Calculated properties

Formula & Space group & Theory & Result \\
\hline
cubic Laves phase LuAl2 & Fd-3m & DFT-r2SCAN & V_zz at the Lu nucleus 0.00 ×10²¹ V/m²; V_zz at the Al nucleus 0.85 ×10²¹ V/m²; EFG asymmetry (Al) 0.00; absolute value of the nuclear quadrupole coupling constant of aluminum 3.01 MHz; highest nuclear quadrupole resonance frequency of aluminum 0.902 MHz \\
AlFe8Ta2Ti & P3m1 & DFT-r2SCAN & number of electrons in occupied 3d states per Ti atom 2.9; occupied Ti 3d band center relative to the Fermi level -2.11 eV; number of electrons in occupied 5d states per Ta atom 4.1; occupied Ta 5d band center relative to the Fermi level -2.69 eV; number of electrons in occupied 3d states per Fe atom 6.8; occupied Fe 3d band center relative to the Fermi level -2.60 eV \\